Task: estimate the r2SCAN result for rhombohedral ordered Ge<sub>0.5</sub>Si<sub>0.5</sub> (R-3m).
Answer: unit cell volume (hexagonal axes, 12 atoms) 256.7 Å³

Q: What does HSE06 give for Y4Au3Li (P4/mmm)?
A: The unit cell volume (Z = 1) is 190.4 Å³ and the volume per atom is 23.80 Å³.

Task: estimate the r2SCAN result for rhombohedral Be<sub>2</sub>Cd<sub>2</sub>HgSe<sub>5</sub> (R3m).
Answer: unit cell volume (hexagonal axes) 722.8 Å³ and number of atoms in the cell 30

Q: What does r2SCAN give for tetragonal Cu<sub>4</sub>MgZn<sub>2</sub> (I4/mmm)?
A: The unit cell volume is 189.0 Å³, the number of formula units Z is 2 and the volume per atom is 13.50 Å³.

Q: What does PBEsol give for Hf3GeN (Cmcm)?
A: The unit cell volume (Z = 4) is 316.4 Å³.

Task: estimate the PBEsol result for Mg3STe2 (Imm2).
Answer: unit cell volume 351.3 Å³, number of atoms in the cell 12 and volume per atom 29.27 Å³

Q: What does r2SCAN+rVV10 give for TlOF (Cmcm)?
A: The unit cell volume is 196.2 Å³ and the number of atoms in the cell is 12.

Task: estimate the r2SCAN result for orthorhombic C<sub>8</sub>K (Fmmm).
Answer: unit cell volume (36 atoms) 448.9 Å³ and volume per atom 12.47 Å³

Q: What does revPBE give for aragonite CCaO<sub>3</sub> (Pnma)?
A: The unit cell volume (20 atoms) is 244.0 Å³.

Q: What does r2SCAN give for cubic Bi<sub>2</sub>Pd<sub>3</sub>S<sub>2</sub> (I2<sub>1</sub>3)?
A: The unit cell volume (Z = 4) is 590.5 Å³.

Task: estimate the PET-OMat-S (machine-learned potential) result for monoclinic Ge<sub>4</sub>N<sub>8</sub>SiZr (C2/m).
Answer: unit cell volume 297.7 Å³, number of formula units Z 2 and volume per atom 10.63 Å³

Task: estimate the PET-MAD-S 1.6 (machine-learned potential) result for tetragonal Ca<sub>2</sub>F<sub>6</sub>Mg (I4/mmm).
Answer: unit cell volume 219.8 Å³, number of atoms in the cell 18 and volume per atom 12.21 Å³

Task: estimate the r2SCAN result for orthorhombic CW<sub>2</sub>.
Answer: unit cell volume (Z = 4) 149.9 Å³

Q: What does r2SCAN+rVV10 give for orthorhombic LiS<sub>4</sub>Sm<sub>2</sub>Tl (Cmcm)?
A: The unit cell volume (Z = 4) is 779.2 Å³.

Task: estimate the PBEsol result for orthorhombic AsCs<sub>4</sub>P<sub>3</sub>Zn<sub>4</sub> (Imm2).
Answer: unit cell volume 670.9 Å³, number of formula units Z 2 and volume per atom 27.95 Å³

Q: What does LDA give for orthorhombic AuIrPtTi (Pmmm)?
A: The unit cell volume (Z = 1) is 59.22 Å³.

Q: What does PBEsol give for rhombohedral AlHf<sub>2</sub>N (R-3m)?
A: The unit cell volume (hexagonal axes, Z = 3) is 185.2 Å³.

Q: What does PET-OMAD-S (machine-learned potential) give for triclinic AsP<sub>2</sub>Sr (P-1)?
A: The unit cell volume is 182.1 Å³ and the number of atoms in the cell is 8.

Task: estimate the rev-vdW-DF2 result for cubic ordered Sn<sub>0.375</sub>Si<sub>0.125</sub>Ge<sub>0.5</sub> (P-43m).
Answer: unit cell volume (8 atoms) 223.9 Å³

Q: What does r2SCAN+rVV10 give for YFeBr (P-3m1)?
A: The unit cell volume (6 atoms) is 141.4 Å³ and the volume per atom is 23.57 Å³.

Task: estimate the SOGGA result for orthorhombic Ce<sub>2</sub>Cu<sub>2</sub>O<sub>2</sub>STe (Imma).
Answer: unit cell volume 537.1 Å³ and number of formula units Z 4

Q: What does r2SCAN+rVV10 give for tetragonal AuCl<sub>2</sub>Cs (P4/mmm)?
A: The unit cell volume (4 atoms) is 148.9 Å³.

Q: What does PBE give for tetragonal CoTi (P4/mmm)?
A: The unit cell volume (Z = 1) is 26.49 Å³.

Task: estimate the r2SCAN result for orthorhombic Al<sub>2</sub>Cl<sub>3</sub>F<sub>3</sub> (Fmmm).
Answer: unit cell volume 550.4 Å³ and number of formula units Z 4

Task: estimate the LDA result for cubic Cl<sub>2</sub>Hf (Fm-3m).
Answer: unit cell volume (12 atoms) 224.5 Å³ and volume per atom 18.71 Å³

Q: What does LDA give for Ag (Fm-3m)?
A: The unit cell volume (4 atoms) is 64.17 Å³ and the volume per atom is 16.04 Å³.

Task: estimate the r2SCAN result for orthorhombic Au<sub>5</sub>BiPd<sub>6</sub> (Immm).
Answer: unit cell volume 402.7 Å³ and number of atoms in the cell 24

Q: What does HSE06+D3 give for BaHgS2 (Pmc21)?
A: The unit cell volume (Z = 4) is 428.8 Å³.

Q: What does Stillinger-Weber (force field) give for Cd2Hg3ZnS6 (Cm)?
A: The unit cell volume (Z = 2) is 578.3 Å³ and the volume per atom is 24.09 Å³.

Q: What does HSEsol give for tetragonal CaCu<sub>4</sub>P<sub>2</sub> (P4<sub>2</sub>/mnm)?
A: The unit cell volume (14 atoms) is 196.6 Å³.

Q: What does MACE-MPA-0 (machine-learned potential) give for monoclinic ordered Mg<sub>0.75</sub>Zn<sub>0.25</sub>Se<sub>0.75</sub>Te<sub>0.25</sub> (Pm)?
A: The unit cell volume is 223.5 Å³, the number of atoms in the cell is 8 and the volume per atom is 27.94 Å³.

Q: What does revTPSS give for TiMoZn4 (F-43m)?
A: The unit cell volume is 323.2 Å³ and the number of formula units Z is 4.